Within DFT (r2SCAN), Nb<sub>5</sub>Se (space group Cmmm) (NSP calculation) is found to have a mean atomic volume of 18 Å³ per atom.

Co5Ni4Pt4 (space group I4/m) was studied in DFT (r2SCAN), where its mean atomic volume equals 12 Å³ per atom.